Simulation summary

We ran r²SCAN+rVV10 on a (201)-oriented BaNbO2N surface in P4/mmm, No. 123 and found that its surface electron affinity (semilocal DFT) is 3.88 eV and its semilocal ionisation potential IP = E_vac − EV is 4.09 eV.
When a (010)-oriented strontium magnesium tetrafluoride surface in Cmc2_1, No. 36 is calculated with r²SCAN+rVV10, the surface electron affinity (semilocal DFT) is 1.13 eV and the semilocal ionisation potential IP = E_vac − EV is 8.88 eV.